At the DFT (PBEsol) level, NbV2Mo [F-43m] shows a unit cell volume (Z = 4) of 234.6 Å³ and a volume per atom of 14.66 Å³.

At the PET-MAD-S 1.6 (machine-learned potential) level, N₅Nb₂Ti₃ [R3̄m] shows a cell volume V (hexagonal axes) of 300.9 Å³, a number of formula units Z of 3 and a volume per atom of 10.03 Å³.

At the DFT (r2SCAN) level, Ni₂U [Fd3̄m] shows a volume of the unit cell of 345.4 Å³, a number of atoms in the cell of 24 and a volume per atom of 14.39 Å³.

According to r2SCAN+rVV10, Ag₂BaSe₂ [I4/mmm] has a unit cell volume of 245.2 Å³ and a number of atoms in the cell of 10.

According to r2SCAN+U, Al₂Co₂GeO₈ [C2/m] has a unit cell volume (26 atoms) of 255.6 Å³.

At the SevenNet-l3i5 (machine-learned potential) level, pyrochlore neodymium iridate shows a unit cell volume of 1149 Å³, a number of atoms in the cell of 88 and a volume per atom of 13.05 Å³.

According to PET-MAD-S 1.6 (machine-learned potential), Cs₂NO₆P [Pm] (remark: doubtful: it relaxed to a cell whose proportions differ from the given one's by over 8%) has a cell volume V of 215.8 Å³ and a number of formula units Z of 1.

According to PET-OMat-S (machine-learned potential), W5Cr [P4/mmm] has a unit cell volume (6 atoms) of 92.77 Å³.

At the DFT (r2SCAN) level, BiGaIn₆ [P4/mmm] shows a unit cell volume of 210.4 Å³, a number of atoms in the cell of 8 and a volume per atom of 26.30 Å³.

According to r2SCAN+rVV10, CaCl₆Cs₂Cu₂ [C2/m] has a unit cell volume (22 atoms) of 617.8 Å³.

At the vdW-DF3-opt1 level, F₃IZn₂ [Cm] shows a cell volume V of 248.3 Å³ and a number of formula units Z of 2.

At the hybrid DFT (HSE06) level, LiO₆OsW [P321] shows a cell volume of 274.1 Å³, a number of atoms in the cell of 27 and a volume per atom of 10.15 Å³.

According to DFT (PBEsol), SrSi2-type barium disilicide has a cell volume (12 atoms) of 295.6 Å³.

At the GFN1-xTB (tight binding) level, Al₂AsGa₂P₃ [Fmm2] shows a unit-cell volume of 704.5 Å³ and a number of atoms in the cell of 32.

At the PET-MAD-S 1.6 (machine-learned potential) level, Al₃Pd₂Sc₃Si [P6̄2m] shows a cell volume V (9 atoms) of 157.6 Å³.

At the PET-OMat-S (machine-learned potential) level, SiV₅ [Cmmm] shows a cell volume of 158.2 Å³ and a number of formula units Z of 2.